Calculated properties

LiZrAs₂ (P4/nmm, No. 129)
functional: r2SCAN
unit cell volume: 141.5 Å³
number of formula units Z: 2

CuNb₂Sb₃ (P4̄m2, No. 115)
functional: SOGGA
unit cell volume (Z = 1): 114.4 Å³
volume per atom: 19.07 Å³

Nd(CO₃)₂ (C2/c, No. 15)
functional: r2SCAN
unit cell volume: 429.1 Å³
number of formula units Z: 4

Fe3CoPdNi (P4mm)
functional: PBE
cell volume V (Z = 1): 74.35 Å³

demicheleite-(I) (BiSI)
functional: r2SCAN
volume of the unit cell (Z = 4): 393.4 Å³
volume per atom: 32.78 Å³

In₂AlP₂As (P3m1, No. 156)
functional: LDA
unit cell volume: 144.2 Å³
number of atoms in the cell: 6

MoNi₂Pd (Pmmm, No. 47)
functional: r2SCAN
unit cell volume (Z = 1): 51.12 Å³

ordered Ga₀.₂₅Al₀.₇₅P₀.₂₅Sb₀.₇₅ (Cm, No. 8)
functional: LAK
unit-cell volume (16 atoms): 447.6 Å³